First-principles data

| Compound | Space group | Theory | Result |
|---|---|---|---|
| pyrochlore Y2Pt2O7 | - | DFT (LDA) | unit cell volume (Z = 8) 1016 Å³ |
| tetragonal MnZnGa | P4/nmm, No. 129 | DFT-r2SCAN | unit cell volume (6 atoms) 92.82 Å³ |
| InGa3AlP5 | R3m | PET-OMAD-S (machine-learned potential) | unit cell volume (hexagonal axes) 636.0 Å³; number of formula units Z 3 |
| Sc5Ga4 | C2/m | r2SCAN+SOC | volume of the conventional unit cell 353.0 Å³; number of formula units Z 2 |